- intermetallic Hf4AuAgAl6 (C2/m, #12): PBEsol unit cell volume 409.7 Å³, number of formula units Z 2
- intermetallic Ta5W4 (I4/mmm, #139): PET-OMat-S (machine-learned potential) unit cell volume (Z = 2) 310.1 Å³
- VMoF6 (vanadium molybdenum fluoride) (R-3, #148): PBEsol unit cell volume (hexagonal axes) 319.8 Å³, number of atoms in the cell 24
- YMnRuP2 (yttrium manganese ruthenium phosphide) (I-4m2, #119): MACE-MPA-0 (machine-learned potential) unit cell volume 151.0 Å³, number of atoms in the cell 10
- GaBAs2 (P-4m2, #115): PBEsol unit cell volume (Z = 1) 71.33 Å³
- NaNiSe2 (C2/c): PBE unit cell volume (Z = 4) 357.3 Å³, volume per atom 22.33 Å³
- AgPd2F6 (C2/m): r2SCAN unit cell volume 302.8 Å³, number of formula units Z 2, volume per atom 16.82 Å³
- intermetallic CaHgCd2 (Cmcm, #63): r2SCAN unit cell volume (16 atoms) 390.7 Å³
- Ba4SrH4(CN2)3 (C2/m): r2SCAN unit cell volume (36 atoms) 713.2 Å³
- Sc4AlInN6 (scandium aluminum indium nitride) (Cm, #8): PBE unit cell volume 271.3 Å³, number of formula units Z 2, volume per atom 11.30 Å³
- Na2Mn2VSe4 (sodium manganese vanadium selenide) (C2/m, #12): r2SCAN unit cell volume (Z = 2) 392.9 Å³
- orthorhombic GdTiO3: r2SCAN unit cell volume (Z = 4) 234.8 Å³, volume per atom 11.74 Å³
- Y3ScO6 (R-3): HSE06 unit cell volume (hexagonal axes, Z = 6) 841.5 Å³
- AlGa3P4 (aluminum gallium phosphide) (P3m1, #156): GFN1-xTB (tight binding) unit cell volume 177.7 Å³, number of formula units Z 1, volume per atom 22.21 Å³
- Ga2GeSe (I-42d, #122): HSE06 unit cell volume (16 atoms) 384.3 Å³
- C15 ZrFe2 (Fd-3m): PBE unit cell volume (24 atoms) 347.3 Å³
- SrOs2B2 (strontium osmium boride) (I4/mmm, #139): r2SCAN unit cell volume 170.8 Å³, number of formula units Z 2, volume per atom 17.08 Å³
- TiHfZrTaSe8 (Cm, #8): r2SCAN+D3(BJ) unit cell volume (Z = 2) 565.7 Å³
- BaHfSb2O8 (P-3m1, #164): CHGNet 0.3.0 (machine-learned potential) unit cell volume (12 atoms) 223.6 Å³, volume per atom 18.64 Å³
- SrMgCr(PO4)2 (P-1, #2): r2SCAN+U unit cell volume (Z = 2) 308.6 Å³
- intermetallic Pt3Ag5 (Pm, #6): SevenNet-0 (machine-learned potential) unit cell volume 135.6 Å³, number of atoms in the cell 8
- NiSn2Pb2 (Immm): r2SCAN unit cell volume (Z = 2) 257.7 Å³, volume per atom 25.77 Å³
- intermetallic LaMnAl2 (P4/mmm, #123): PBEsol unit cell volume (Z = 1) 71.03 Å³, volume per atom 17.76 Å³
- NaPt2AlO6 (C2/m): r2SCAN+rVV10 unit cell volume 253.4 Å³, number of formula units Z 2, volume per atom 12.67 Å³
- InAl3As4 (Pm): PBEsol unit cell volume 192.9 Å³, number of atoms in the cell 8
- Ba2Ag2Cu2SeS3 (Cm, #8): r2SCAN unit cell volume 453.0 Å³, number of formula units Z 2
- ZrMo2ReS8 (zirconium molybdenum rhenium sulfide) (P3m1, #156): PBE+D3(BJ) unit cell volume 218.6 Å³, number of formula units Z 1
- Li2SnPbI6 (lithium tin lead iodide) (P4/mmm, #123): PBEsol unit cell volume (10 atoms) 465.2 Å³
- intermetallic AuCd5Ga4 (R-3m, #166): PET-MAD-S 1.6 (machine-learned potential) unit cell volume (hexagonal axes, Z = 3) 594.0 Å³
- SiC3 (Pmm2, #25): PBE+D3(BJ) unit cell volume (8 atoms) 87.30 Å³
- Pb2BiInS5 (lead bismuth indium sulfide) (Cmc21, #36): PBEsol unit cell volume (Z = 4) 861.7 Å³
- chalcopyrite copper indium telluride: LDA unit cell volume 454.4 Å³, number of atoms in the cell 16, volume per atom 28.40 Å³